First-principles data

[GGA-PBEsol] SrCaMgAsBi (space group Cmc21) (remark: doubtful): static relative permittivity = 17.8
[r²SCAN] Ca2LaNbO6 (space group R3), at 300 K: phonon thermal conductivity in the a direction inside one 100 nm grain = 2.3 W/(m K), lattice contribution to the thermal conductivity along b within one grain of size 100 nm = 2.3 W/(m K), c-axis κph within one 100 nm crystallite = 2.0 W/(m K)
[GGA-PBEsol] Ru4NiAl5 (space group C2/m): density ρ = 7.696 g/cm^3, mean distance to the closest neighbouring atom = 2.534 Å, length of lattice vector a = 12.55 Å, b = 4.181 Å, lattice constant c = 5.113 Å, conventional-cell β = 105.8 deg
[r²SCAN] As2Cu2LiLu (space group P-3m1): quadrupole asymmetry parameter for copper = 0.00, absolute value of eQV_zz/h at the copper nucleus = 14.1 MHz, frequency of the uppermost Cu NQR line = 7.05 MHz, zz component of the As electric-field-gradient tensor in its principal axis system = -0.75 ×10²¹ V/m², quadrupole asymmetry parameter for arsenic = 0.00, absolute value of eQV_zz/h at the arsenic nucleus = 5.62 MHz